Within r2SCAN meta-GGA, Sr2CuAl7 [P-4m2, no. 115] is found to have a hull distance of 43 meV per atom, a cohesive energy (E_coh) of 3.51 eV per atom, a D(EF) of 0.26 per eV per atom, a bare Sommerfeld coefficient of 6.2 mJ/(mol K²) and a D_calc of 3.33 g/cm^3. Within r2SCAN meta-GGA, TiIrSn [F-43m, no. 216] is found to have a hull distance of 59 meV per atom, a cohesive energy (E_coh) of 5.69 eV per atom, a D(EF) of 0.86 per eV per atom, a bare Sommerfeld coefficient of 6.09 mJ/(mol K²), a D_calc of 10.14 g/cm^3 and a formation energy with SOC of -0.661 eV per atom. Ca4Pt2In5 [P2/m] was studied in r2SCAN meta-GGA, where its hull distance equals 116 meV per atom, its cohesive energy (E_coh) equals 3.55 eV per atom, its D(EF) equals 0.47 per eV per atom, its bare Sommerfeld coefficient equals 12.2 mJ/(mol K²), its D_calc equals 6.65 g/cm^3 and its formation energy with SOC equals -0.653 eV per atom. Within r2SCAN meta-GGA, SrMgIn [Pnma] is found to have a hull distance of 9 meV per atom, a cohesive energy (E_coh) of 2.39 eV per atom, a D(EF) of 0.70 per eV per atom, a bare Sommerfeld coefficient of 4.92 mJ/(mol K²) and a D_calc of 4.11 g/cm^3. Hf2Mo3Cr [R-3m, no. 166] was studied in r2SCAN meta-GGA, where its hull distance equals 31 meV per atom, its cohesive energy (E_coh) equals 5.61 eV per atom, its D(EF) equals 0.58 per eV per atom, its bare Sommerfeld coefficient equals 8.16 mJ/(mol K²), its D_calc equals 11.16 g/cm^3 and its formation energy with SOC equals -0.096 eV per atom. Within r2SCAN meta-GGA, CuAmS2 [P21/c, no. 14] is found to have a hull distance of 0.0 meV per atom, a cohesive energy (E_coh) of 4.40 eV per atom, a D(EF) of 0.60 per eV per atom, a bare Sommerfeld coefficient of 5.68 mJ/(mol K²), a D_calc of 7.92 g/cm^3 and a formation energy with SOC of -1.400 eV per atom. Ti3Si [I4/mmm, no. 139] was studied in r2SCAN meta-GGA, where its hull distance equals 100 meV per atom, its cohesive energy (E_coh) equals 5.12 eV per atom, its D(EF) equals 0.72 per eV per atom, its bare Sommerfeld coefficient equals 6.80 mJ/(mol K²) and its D_calc equals 4.56 g/cm^3. InRh2Te3 [P-3m1, no. 164] was studied in r2SCAN meta-GGA, where its hull distance equals 89 meV per atom, its cohesive energy (E_coh) equals 3.74 eV per atom, its D(EF) equals 0.64 per eV per atom, its bare Sommerfeld coefficient equals 9.00 mJ/(mol K²), its D_calc equals 8.14 g/cm^3 and its formation energy with SOC equals -0.394 eV per atom. Zr4CoGa3 [Pmm2, no. 25] was studied in r2SCAN meta-GGA, where its hull distance equals 67 meV per atom, its cohesive energy (E_coh) equals 5.06 eV per atom, its D(EF) equals 0.60 per eV per atom, its bare Sommerfeld coefficient equals 11.28 mJ/(mol K²) and its D_calc equals 7.06 g/cm^3. NbCrMnAl [F-43m, no. 216] was studied in r2SCAN meta-GGA, where its hull distance equals 37 meV per atom, its cohesive energy (E_coh) equals 4.37 eV per atom, its D(EF) equals 0.02 per eV per atom, its bare Sommerfeld coefficient equals 0.24 mJ/(mol K²) and its D_calc equals 6.77 g/cm^3. Within r2SCAN meta-GGA, LaYAgZn [P4mm, no. 99] is found to have a hull distance of 7 meV per atom, a cohesive energy (E_coh) of 3.42 eV per atom, a D(EF) of 0.68 per eV per atom, a bare Sommerfeld coefficient of 6.40 mJ/(mol K²) and a D_calc of 6.64 g/cm^3. MnCo2PtN [P4/mmm, no. 123] was studied in r2SCAN meta-GGA, where its hull distance equals 40 meV per atom, its cohesive energy (E_coh) equals 4.91 eV per atom, its D(EF) equals 0.52 per eV per atom, its bare Sommerfeld coefficient equals 6.10 mJ/(mol K²), its D_calc equals 11.17 g/cm^3 and its formation energy with SOC equals -0.270 eV per atom. Within r2SCAN meta-GGA, PdCu6Sn [P-6m2, no. 187] is found to have a hull distance of 96 meV per atom, a cohesive energy (E_coh) of 3.87 eV per atom, a D(EF) of 0.26 per eV per atom, a bare Sommerfeld coefficient of 4.96 mJ/(mol K²), a D_calc of 9.59 g/cm^3 and a formation energy with SOC of -0.028 eV per atom. LaPd2Ag [Pmmn] was studied in r2SCAN meta-GGA, where its hull distance equals 64 meV per atom, its cohesive energy (E_coh) equals 4.33 eV per atom, its D(EF) equals 0.42 per eV per atom, its bare Sommerfeld coefficient equals 4.00 mJ/(mol K²) and its D_calc equals 9.29 g/cm^3. Within r2SCAN meta-GGA, La4Mg3Ag [P4/mmm, no. 123] is found to have a hull distance of 10 meV per atom, a cohesive energy (E_coh) of 3.12 eV per atom, a D(EF) of 0.83 per eV per atom, a bare Sommerfeld coefficient of 15.68 mJ/(mol K²) and a D_calc of 5.02 g/cm^3. Ba2Ni4Ga3Ge [P-4m2, no. 115] was studied in r2SCAN meta-GGA, where its hull distance equals 156 meV per atom, its cohesive energy (E_coh) equals 3.82 eV per atom, its D(EF) equals 0.65 per eV per atom, its bare Sommerfeld coefficient equals 15.3 mJ/(mol K²) and its D_calc equals 6.58 g/cm^3. Sc2Fe6Ge3 [P-62m, no. 189] was studied in r2SCAN meta-GGA, where its hull distance equals 120 meV per atom, its cohesive energy (E_coh) equals 4.58 eV per atom, its D(EF) equals 0.58 per eV per atom, its bare Sommerfeld coefficient equals 15.0 mJ/(mol K²) and its D_calc equals 6.49 g/cm^3. TaNiP [Pnma, no. 62] was studied in r2SCAN meta-GGA, where its hull distance equals 0.0 meV per atom, its cohesive energy (E_coh) equals 6.14 eV per atom, its D(EF) equals 0.13 per eV per atom, its bare Sommerfeld coefficient equals 0.96 mJ/(mol K²), its D_calc equals 11.76 g/cm^3 and its formation energy with SOC equals -0.808 eV per atom. Y3Ru4Ge13 [Pm-3n, no. 223] was studied in r2SCAN meta-GGA, where its hull distance equals 62 meV per atom, its cohesive energy (E_coh) equals 4.82 eV per atom, its D(EF) equals 0.31 per eV per atom, its bare Sommerfeld coefficient equals 14.6 mJ/(mol K²) and its D_calc equals 7.37 g/cm^3. Experiment gives it a Sommerfeld coefficient of 7.08 mJ/(mol K²) (cubic Pm3n, single crystal, heat capacity). Within r2SCAN meta-GGA, Nb6PtGa [Pm-3, no. 200] is found to have a hull distance of 33 meV per atom, a cohesive energy (E_coh) of 6.24 eV per atom, a D(EF) of 1.32 per eV per atom, a bare Sommerfeld coefficient of 24.88 mJ/(mol K²), a D_calc of 9.90 g/cm^3 and a formation energy with SOC of -0.361 eV per atom. Pd8B2As [C2/m, no. 12] was studied in r2SCAN meta-GGA, where its hull distance equals 84 meV per atom, its cohesive energy (E_coh) equals 4.59 eV per atom, its D(EF) equals 0.39 per eV per atom, its bare Sommerfeld coefficient equals 10.2 mJ/(mol K²) and its D_calc equals 10.51 g/cm^3. CsAg2Hg2F7 [I4/mmm, no. 139] was studied in r2SCAN meta-GGA, where its hull distance equals 50 meV per atom, its cohesive energy (E_coh) equals 2.78 eV per atom, its D(EF) equals 0.03 per eV per atom, its bare Sommerfeld coefficient equals 0.7 mJ/(mol K²), its D_calc equals 6.84 g/cm^3 and its formation energy with SOC equals -1.646 eV per atom. Within r2SCAN meta-GGA, Ag2CuGaS4 [I-4, no. 82] is found to have a hull distance of 71 meV per atom, a cohesive energy (E_coh) of 3.38 eV per atom, a D(EF) of 0.81 per eV per atom, a bare Sommerfeld coefficient of 15.28 mJ/(mol K²) and a D_calc of 4.81 g/cm^3. AgMnS2 [Cm, no. 8] was studied in r2SCAN meta-GGA, where its hull distance equals 27 meV per atom, its cohesive energy (E_coh) equals 3.60 eV per atom, its D(EF) equals 0.26 per eV per atom, its bare Sommerfeld coefficient equals 2.48 mJ/(mol K²) and its D_calc equals 5.04 g/cm^3.